Computed values

Calculations on V2TbB2 (Fddd) with DFT (PBE) yield a volume of the conventional unit cell of 582.0 Å³, a number of formula units Z of 8 and a volume per atom of 14.55 Å³.
Calculations on V2MgO4 (I41/a) with r²SCAN+U yield a volume of the conventional unit cell of 299.3 Å³ and a number of formula units Z of 4.
Calculations on PtCo3Fe2 (Cmmm) with DFT (PBEsol) yield a volume of the conventional unit cell of 140.1 Å³ and a number of formula units Z of 2.
With r2SCAN meta-GGA, we obtain for PtRuO4 (Cmmm) a volume of the conventional unit cell (Z = 2) of 128.6 Å³.
Calculations on Cu2BaSb2 (I4/mmm) with r2SCAN meta-GGA yield a volume of the conventional unit cell (Z = 2) of 242.4 Å³.
With r2SCAN meta-GGA, we obtain for Ta2ZrC3 (Immm) a volume of the conventional unit cell (12 atoms) of 140.0 Å³.
Calculations on BiSb3Te6 (R3m) with SevenNet-l3i5+D3(BJ) (machine-learned potential) yield a volume of the conventional unit cell (hexagonal axes, 30 atoms) of 957.7 Å³.
With r2SCAN meta-GGA, we obtain for RuPrC2 (Amm2) a volume of the conventional unit cell (8 atoms) of 118.7 Å³.
With DFT (PBEsol), we obtain for Y3InN4 (Pm-3m) a volume of the conventional unit cell (Z = 1) of 111.8 Å³ and a volume per atom of 13.97 Å³.
With PET-OMat-S (machine-learned potential), we obtain for TiVFe2 (P4/mmm) a volume of the conventional unit cell (4 atoms) of 49.54 Å³.
With DFT (PBEsol), we obtain for Ga2AlInO6 (Cm) a volume of the conventional unit cell of 221.4 Å³, a number of formula units Z of 2 and a volume per atom of 11.07 Å³.
Calculations on MoWSSe3 (P3m1) with GFN1-xTB (tight binding) (remark: doubtful: it relaxed to a cell whose proportions differ from the given one's by over 8%) yield a volume of the conventional unit cell (6 atoms) of 112.3 Å³.